First-principles data

DFT-r2SCAN gives intermetallic Mg₄PdZn₂ (R3̄m, No. 166) an ε″ (interband, 3 eV) of 8.0 and an ε″ (interband, 5 eV) of 3.1.
DFT-HSE06 predicts that CaSn2S3 (P-3m1) has a volume per atom of 24 Å³/atom.
DFT-PBEsol gives ordered Pt₅Sn₀.₅Ge₀.₅ (P1̄, No. 2) a near-Fermi-level density of states (DOS, window half-width ≈ 0.4 eV) of 0.806 states/eV per atom, a shear modulus (VRH average) of 37.45 GPa, an E_VRH of 106.9 GPa, a highest Γ-point phonon frequency of the simulation cell of 194.8 cm-1, an alloy formation enthalpy from the C2/m parent compounds Pt₅Ge and Pt₅Sn of 13.05 meV per atom and a VRH Poisson's ratio of 0.427.
r²SCAN+U shifted to the HSE06 gap gives CaCoPoO₅ (C2/c, No. 15) a principal refractive index at 589 nm (axis inclined 8° to c) of 2.33, a refractive index n_b at 589 nm of 2.36 and a refractive index nearly perpendicular to (100) at a wavelength of 589 nm of 3.04.
DFT-r2SCAN gives CoIr (Pmmn) a plasma energy of 4.95 eV, a root-mean-square Fermi velocity of 3.91 ×10⁵ m/s, a ρ·λ of 8.66 ×10⁻¹⁶ Ω m², a ħω_p,min of 3.69 eV, a largest principal plasma frequency of 5.80 eV and a resistivity–mean free path product along the best axis of 7.03 ×10⁻¹⁶ Ω m².
DFT-r2SCAN gives LaVO₂(IO₃)₄·H₂O (P2₁, No. 4) a conduction-band effective mass of 15.00 m_0.
r²SCAN+U gives Mg3Mn2Si4O14 (C2/c) a magnetic moment per atom of 0.3 μB per atom.
PBEsol+DMFT gives ZrNbFe2P2 (Pmn21) a max. long-lived d moment (PM state) of 0.228 μB, a max. d-shell μ_inst of 1.713 μB and a QP mass enhancement of 1.297.
GW (G₀W₀@r²SCAN) gives InSbS (Cm, No. 8) a calculated band gap of 1.4 eV.
r²SCAN+rVV10 predicts that Pd (111) deposited on SrF₂ (110) (remark: this method failed a lab check: a work of adhesion's change between two substrates) has a work of separation of 0.57 J/m2, a min(W_sep, 2γ_metal) of 0.57 J/m2 and a contact angle of 134 deg.
HISS predicts that Rh2Cu3 (I4/mmm) (at 16 GPa) (remark: doubtful: it relaxed to a cell whose proportions differ from the given one's by over 8%) has a volume per atom of 12 Å³/atom.
DFT-r2SCAN predicts that ordered Sr₀.₅Ca₀.₅B₆ (P4/mmm, No. 123) has an ε″ (interband, 3 eV) of 6.6 and an ε″ (interband, 5 eV) of 7.8.
DFT-r2SCAN gives intermetallic Zr₂Ir₃Cd₂ (R3̄m, No. 166) (ε_[11̄00] = -2.4%, uniaxial) (remark: without LO-TO splitting) a highest optical phonon frequency at Γ of 210 cm-1.
DD-RSH-CAM predicts that W_Ta in aluminium tantalate (AlTaO₄) (C2/m, No. 12) has a donor level (0/+) above E_v of 4.53 eV and a donor level (0/+) below E_c of 2.93 eV.
r²SCAN+rVV10 with HSE06 band edges predicts that CaZn₂As₂ (0001) (P3̄m1) with a ZnSe (111)A (F4̄3m) overlayer has a valence band offset (film relative to the substrate) of -1.20 eV and a conduction band offset (film relative to the substrate) of -0.07 eV.
r²SCAN with HSE06 band edges gives Hᵢ in Ti₂O(PO₄)₂ (P1̄, No. 2) a no-phonon line energy for hole trapping by the defect in charge state 0 of 3.49 eV, a Franck–Condon shift for hole capture at charge 0 of 0.94 eV, a mean phonon energy ħω for hole capture at q = 0 of 107 meV, a Huang–Rhys factor S (lower bound, hole capture, q = 0) of 8.7, a classical nonradiative hole-trapping barrier (defect charge 0 before capture) of 1.73 eV and a luminescence peak if a centre of charge 0 captures a hole radiatively of 2.55 eV.
a fit to the RPA's screening (on r²SCAN's bands) gives AgHg2AlTe4 (I-42m) an inverse screening length μ of 1.14 Å⁻¹.
DFT-PBEsol gives the strontium ruthenium germanide SrRu₂Ge₂ (I4/mmm, No. 139) a near-Fermi-level density of states (DOS, window half-width ≈ 0.2 eV) of 0.466 states/eV per atom, a polarization-averaged intraband plasma energy of 2.873 eV, an intraband plasma energy for polarisation parallel to the basal plane of 2.980 eV, a c-axis unscreened plasma energy of 2.648 eV, a ⟨ρλ⟩ (orientational average) of 25.29 10⁻¹⁶ Ω m² and a basal-plane ρλ of 23.83 10⁻¹⁶ Ω m².
DFT-r2SCAN predicts that the calcium nickel germanide CaNi₂Ge₂ (I4/mmm, No. 139) has a wavelength of the dip in reflectivity of 550 nm and a reflectance at the dip minimum of 36 %.
DFT-HSE06 predicts that Sr2LaGaO5 (Fmmm) has a calculated min. direct gap of 5.06 eV and a calculated energy gap including spin-orbit interaction of 4.99 eV.
DFT-PBEsol predicts that the francium silver sulfide FrAg₃S₂ (P3̄m1, No. 164) has a static dielectric constant of 7.
DFT-r2SCAN gives YZn9Al2 (I41/amd) an ε″ (interband, 3 eV) of 18 and an ε″ (interband, 5 eV) of 3.9.
DFT-HSE06 gives the inner-shell 3d5/2 electrons of Se atoms in ordered W₀.₇₅Mo₀.₂₅Se₂ (P6̄m2, No. 187) a core-electron binding energy (CEBE) measured from the VB top of 53.50 eV.
DFT-r2SCAN predicts that intermetallic Ba₂CaPt₄In₃ (P4̄m2, No. 115) has an ε″ (interband, 3 eV) of 9.3 and an ε″ (interband, 5 eV) of 5.3.